First-principles data

r²SCAN+U predicts that Ga1 Li2 Mn3 O8 (C2/m, no. 12) has a distance to the next valence band of its spin of 1.71 eV.
HSE gives AgCuS (Pnma) an electronic permittivity of 8.20, a refractive index of 2.86, a birefringence of 0.247, a reflectance below the gap of 0.233 and an electronic polarisability of 9.00 Å³ per formula unit.
HSE gives Co(OH)2 (C2/m) a calculated layer band gap of 2.86 eV.
r²SCAN+U gives NiPdV2O8 (P-3m1) an energy above hull of 133 meV/atom and a density of 4.42 g/cm³.
r²SCAN+rVV10 predicts that Cl6 Cs2 K3 Tl1 (C2/m, no. 12) has a mean electron effective mass of 1.10 m_e.
r²SCAN+U predicts that Sr3Fe2RhO9 (P-3m1) has an energy above hull of 13 meV/atom and a density of 5.66 g/cm³.
DD-RSH-CAM predicts that C on the O site in monoclinic ZrO$_2$ (P2$_1$/c, no. 14) (at (0.43, 0.17, 0.66) on a 4e lattice site) has an emission width at 300 K (hole capture at charge +3) of 0.92 eV.
r²SCAN gives Fe4 Ti3 Zr1 (P4/mmm, no. 123) an interband ε2 (3 eV) of 19 and an interband ε2 (5 eV) of 9.0.
r²SCAN+rVV10 predicts that Ge5Te6 (R-3m) has a volume of 27.0 Å³/atom.
r²SCAN+rVV10 gives tetragonal Ti$_5$Si$_4$(100)/hexagonal InGaO$_3$(10$\bar{1}$0) a shortest distance across of 1.88 Å and an interface dipole of -0.398 eV.
r²SCAN+U predicts that O8 P2 Rb3 V1 (P$\bar{3}$m1, no. 164) has a distance to the next valence band of its spin of 0.13 eV.
r²SCAN shifted to the HSE06 gap predicts that Cs2Rb3TlF6 (C2/m) has an onset of direct absorption at 1 per μm of 5.59 eV, a calculated onset above band gap of 0.01 eV, an onset of direct absorption at 10 per μm of 5.61 eV, a direct absorption at 589 nm of 0.00 per μm and an efficiency of an ideal solar cell 0.5 μm thick by direct absorption of 0.0 %.
r²SCAN predicts that YMg4Ag2 (Cmmm) has a states at the Fermi level per eV per atom of its element (Y 4d) of 1.25 and a states at the Fermi level per eV per atom of its element (Ag 4d) of 0.041.
MACE-MPA-0 (machine-learned potential) gives Li2 Nb1 O4 Ta1 (P$\bar{6}$m2, no. 187) ((3+3) SL) a volume of 10.0 Å³/atom.
r²SCAN+rVV10 gives ZrSnSe4 (P2/m) (on the lattice of ZrPtSe4) a density of states within about 0.2 eV of the Fermi level of 0.078 states/eV per atom.
r²SCAN and PBEsol+U predicts that Ba2 Co1 Cu2 O2 S2 (I4/mmm, no. 139) has an electronic permittivity of 7.58, an ionic permittivity of 10.0, a refractive index of 2.75, a birefringence of 0.113, a reflectance below the gap of 0.218 and an electronic polarisability of 25.5 Å³ per formula unit.
r²SCAN predicts that RuRh3Al4 (Pmmm) has a bulk modulus of 218 GPa.
r²SCAN gives D8m Mo$_5$Si$_3$ (301) a work function of 4.42 eV.
PET-MAD-S 1.6 (machine-learned potential) predicts that Mg1 O4 Zn3 (Cmmm, no. 65) (-2.4% [100] uniaxial strain) has an energy relative to the unstrained cell of 4.296 meV/atom and a uniaxial stress, positive in tension of -6.003 GPa.
r²SCAN+U gives Ga1 O3 V1 (Cmcm, no. 63) (temp. 600 K) a median speed (heat carriers along the worst direction) of 3.1 km/s and a median lifetime (heat carriers along the worst direction) of 3.7 ps.
r²SCAN+rVV10 shifted to the HSE06 gap gives Au2 Br4 Zn1 (I$\bar{4}$2m, no. 121) a refractive index at long wavelengths of 2.16, an electronic permittivity of 4.66, a refractive index at 589 nm of 2.34, a birefringence at long wavelengths of 0.029, a birefringence at 589 nm of 0.009 and an onset of direct absorption at 1 per μm of 1.92 eV.
r²SCAN+SOC gives Bi2GeSe4 (R-3m) (remark: The undoped crystal's own electrons and holes change the coefficient by 10 μV/K or more up to 10¹⁹ per cm³ at 600 K and up to 10²⁰ at 900 K, and the second set's often at heavier doping and lower temperature too. Those values hang on the gap, and on giving electrons and holes the same relaxation time. r2SCAN usually makes a gap too narrow. HSE06 gives these bands a gap of 0.33 eV) a undoped conductivity over relaxation time (a, 300 K) of 0.016 ×10¹⁸ per Ω m s, a undoped conductivity over relaxation time (a, 600 K) of 0.45 ×10¹⁸ per Ω m s, a undoped conductivity over relaxation time (a, 900 K) of 1.9 ×10¹⁸ per Ω m s, a undoped conductivity over relaxation time (c, 300 K) of 0.0042 ×10¹⁸ per Ω m s, a undoped conductivity over relaxation time (c, 600 K) of 0.15 ×10¹⁸ per Ω m s and a undoped conductivity over relaxation time (c, 900 K) of 0.72 ×10¹⁸ per Ω m s.
r²SCAN predicts that La3 Rb4 S8 Sb1 (R$\bar{3}$m, no. 166) has a r2SCAN gap without the coupling of 2.46 eV.
GGA-PBEsol predicts that Ga1 Ir2 Ni5 (110) (Fmmm, no. 69) (film thickness 6.3 Å) has a net magnetic moment of 0.28 μB/atom.